We ran r²SCAN+rVV10 with HSE06 band edges on F-43m TaRuSb(110) on F-43m BP(110) and found that its band offset VBM(TaRuSb) − VBM(BP) is -0.07 eV and its band offset CBM(TaRuSb) − CBM(BP) is -0.78 eV.
We ran r2SCAN on TiPdGe on AlN(000-1) and found that its interfacial energy σ is 1.97 J/m^2.
We ran r2SCAN on BaSr2Pd (Pnna) and found that its average atomic basin volume of barium from Bader analysis is 43.8 Å3, its average atomic basin volume of strontium from Bader analysis is 45.2 Å3 and its average atomic basin volume of palladium from Bader analysis is 51.9 Å3.
When the iron gold telluride FeAuTe₄ (C2/m) is calculated with r²SCAN+rVV10, the Bader partial charge averaged over Fe sites is 0.60 e, the Bader partial charge averaged over Au sites is -0.28 e and the Bader partial charge averaged over Te sites is -0.08 e.
When a (001)-oriented surface of titanium niobium carbide TiNbC₂ (P4/mmm) (outermost layer TiC, subsurface NbC and, on the other side, outermost layer NbC, subsurface TiC) is calculated with r2SCAN, the mean specific surface energy is 1.63 J/m^2 and the mean surface stress (fxx + fyy)/2 (tension positive) is 3.4 N/m.
We ran r2SCAN on the lithium cobalt chromium sulfide Li₂CoCrS₄ (C2/m) and found that its main component Vzz of the EFG tensor at Li is -0.02 ×10²¹ V/m², its lithium electric field gradient (EFG) asymmetry parameter is 0.58, its Li quadrupolar coupling magnitude is 0.019 MHz, its highest Li NQR frequency is 0.010 MHz, its main component Vzz of the EFG tensor at Co is 1.21 ×10²¹ V/m² and its cobalt electric field gradient (EFG) asymmetry parameter is 0.30.
We ran r²SCAN shifted to the HSE06 gap on silver copper sulfide (AgCuS) (Cmcm) and found that its calculated onset energy in excess of the band gap Eg is 0.29 eV, its E_onset (direct absorption, α = 10/μm) is 2.31 eV, its direct optical absorption coefficient α at λ = 589 nm is 7.4 per μm and its maximum theoretical PV efficiency for a 0.5-micrometer-thick absorber (direct absorption only) is 25.3 %.
When CaYMg₂Au₄ intermetallic (R3̄m) is calculated with r2SCAN, the calcium 3d density of states at the Fermi energy per eV per calcium atom is 0.56, the yttrium 4d density of states at the Fermi energy per eV per yttrium atom is 1.36 and the gold 5d density of states at the Fermi energy per eV per gold atom is 0.064.
We ran r²SCAN+rVV10 on Fm-3m NaF(100) on F-43m GaN(100) and found that its work of separation is 0.901 J/m^2, its smallest cross-interface atomic separation is 2.28 angstrom and its interface dipole barrier is -2.49 eV.
When interstitial F (Fᵢ) diffusion in 3C-silicon carbide (-1 charge state) is calculated with r2SCAN (remark: At the lowest form or the saddle a carrier is only weakly bound, and spreads over much of the supercell; At the highest saddle the closed shell isn't the lowest electronic state; this method missed its lab check), the three-dimensional diffusion barrier is 2.77 eV.
When PbAgBi intermetallic (P6₃mc) is calculated with HISS, the min. optical phonon freq. at Γ (imag. as negative) is 30.15 1/cm.
When La₆RhIrPt₂ intermetallic (R3) is calculated with r2SCAN, the electronic density of states at the Fermi level N(EF) is 0.73 per eV per atom.
We ran r2SCAN on Sr₂Sb₂Te(101) (I4/mmm) (4.2-Å-thick slab) and found that its VBM depth below vacuum is 3.37 eV.
We ran r2SCAN on ruthenarsenite (ruthenium arsenide) and found that its largest sphere-integrated spin magnetisation is 0.32 μB and its relative energy of the lowest-lying non-altermagnetic spin structure (lowest altermagnet taken as zero) is -9.7 meV per magnetic atom.
We ran r²SCAN+U on Zn₂CrSbO₆ (P2₁/m) and found that its valence band edge splitting ΔEv between spin channels is 0.93 eV and its spin splitting between the conduction band edges is 0.01 eV.
We ran r²SCAN with HSE06's shift on melt-quenched amorphous Ge–Si–Te–Se (8 at.% Ge, 8 at.% Si, 9 at.% Te and 75 at.% Se) (remark: a learned potential made the glass; this method failed a lab check: Tauc gap, between like materials) and found that its calculated Tauc optical gap is 1.440 eV.